DFT results

## Ho2NaRbO4 in P-6m2, no. 187
r²SCAN results
E_form: -3.0 eV atom⁻¹

## InNi2Nd2 in P4/mbm, no. 127
r²SCAN+rVV10 results
remark: 4f moments left out
net spin moment: 0.0 Bohr magnetons per atom

## RuTaAs in Pnma, no. 62
r²SCAN results
C44: 90.3 GPa
C55: 112 GPa
C66: 92.9 GPa

## Nb2Se (100) [C2/m]/Nd2O3 (0001) [P-3m1] interface
r²SCAN+rVV10 results
shortest distance across the interface: 2.04 Å
interface dipole barrier: 1.19 eV

## Pt2Rh7Y3 in R-3m, no. 166
r²SCAN results
ρλ product along the least favorable axis: 15.2 ×10⁻¹⁶ Ω m²

## Ti3Ca2O8 in C2/m, no. 12, antisite Ti on the Ca sublattice
DD-RSH-CAM results
remark: further charges may be stable
triple donor level (+3/+2) above Ev: 1.76 eV
triple donor level (+3/+2) below Ec: 4.09 eV
double donor level (+2/+1) above Ev: 4.65 eV

## TiPb9O11 in P4, no. 75
r²SCAN results
r2SCAN Eg w/o SOC: 2.02 eV

## orthorhombic W3Sc2O12, substitutional Cl on the O site, Wyckoff 8d, x = 0.17, y = 0.36, z = 0.2
r²SCAN with HSE06 band edges results
donor level (+1/0) above Ev: 4.12 eV
donor level (+1/0) below Ec: 1.62 eV
acceptor level (0/-1) above Ev: 5.17 eV

## NaTlO2 (10-14) [R-3m] contacted by Ta2Se3 (10-1) [P21/m]
r²SCAN+rVV10 with HSE06 band edges results
remark: this method failed a lab check: a barrier's change between two metals on one substrate
Schottky barrier to the conduction band: -0.222 eV
Schottky barrier to the valence band: 2.05 eV

## TiHfPb2O6 in R3, no. 146, with the lattice vectors of Pb2HfZrO6
HSE06 results
computed bandgap: 3.5 eV

## AuLi2Ge in F-43m, no. 216
r²SCAN results
reflectance at 450 nm: 20 %
reflectance at 550 nm: 52 %
reflectance at 633 nm: 79 %
reflectance at 650 nm: 81 %

## ScTaO4 in Pnc2
r²SCAN results
Ta quadrupolar coupling constant CQ (absolute value): 1962 MHz
highest ν_NQR(Ta): 396 MHz

## Bi2TlMg2Rb in P4mm, no. 99
r²SCAN+rVV10 results
electron DOS mass mde: 1.8 mₑ
Nc at 300 K: 6e+19 cm^-3
energy difference between the first and second conduction bands: 1.29 eV
mh*: 0.39 mₑ
valence-band density-of-states effective mass: 1.1 mₑ
300 K effective density of valence-band states NV: 3.1e+19 cm^-3

## AlBaNaS3 in Pnma, no. 62
r²SCAN results
electron DOS mass mde: 0.68 mₑ
Nc at 300 K: 1.4e+19 cm^-3
energy difference between the first and second conduction bands: 0.00 eV
mh*: 0.84 mₑ
valence-band density-of-states effective mass: 2.4 mₑ
300 K effective density of valence-band states NV: 9.2e+19 cm^-3

## Ba3V0.5Nb1.5O8 in R-3m, random alloy
r²SCAN results
mean nearest-neighbour V–O distance: 1.72 Å
mean nearest-neighbour Nb–O distance: 1.85 Å

## PuCuLaS4 in P-1, no. 2
r²SCAN results
electron DOS mass mde: 5.2 mₑ
Nc at 300 K: 3e+20 cm^-3
ΔE to next CB (same spin): 0.00 eV
opposite-spin CB edge relative to the overall CB minimum: 0.30 eV
mh*: 6.8 mₑ
valence-band density-of-states effective mass: 4.9 mₑ

## Pd9Nb2Sc in P4/mmm, no. 123
r²SCAN results
Sc 3d PDOS per atom integrated over occupied states: 1.7
occupied Sc 3d band centre relative to EF: -3.42 eV
Nb 4d PDOS per atom integrated over occupied states: 4.0
occupied Nb 4d band centre relative to EF: -3.57 eV
Pd 4d PDOS per atom integrated over occupied states: 9.2
occupied Pd 4d band centre relative to EF: -3.91 eV

## AgSrAsO4 in Cmcm, no. 63, substitutional Mo on the As site, at the chemical potentials of the host's decomposition phases
r²SCAN with HSE06 band edges results
remark: further charges may be stable
defect formation energy at mid-gap: 0.88 eV

## ErNd5S8 in I-4, no. 82
r²SCAN+rVV10 results
mean atomic volume: 22 Å³ per atom

## K3Bi3USe8 in R-3m
r²SCAN+rVV10 shifted to the HSE06 gap results
n(0): 2.59
ion-clamped dielectric constant: 6.69
index of refraction at 589 nm: 2.79
long-wavelength birefringence: 0.274
birefringence at 589 nm: 0.364
direct-transition absorption onset at α = 1 × 10⁴ cm⁻¹: 2.83 eV

## ordered Ge0.5Si0.5O2 in P3121, no. 152
the study of doping limits (r²SCAN, against HSE06's band edges) results
p-type Fermi-level pinning energy above the valence-band maximum: 0.85 eV
CBM energy minus n-type Fermi-level pinning energy: 0.19 eV

## BaSrLa2Pt8 in Immm
PBEsol results
lowest optical-branch frequency at the BZ center (negative for an imaginary mode): 40.09 cm⁻¹

## AgPdZrMg in F-43m, no. 216, (110)-oriented surface, 13.9 Å thin film
PBEsol results
work function Φ: 3.9 eV

## Al3Sc4Ge in Pmm2, no. 25
r²SCAN results
Re εr at 633 nm wavelength: 0.73
ε2 at 633 nm: 13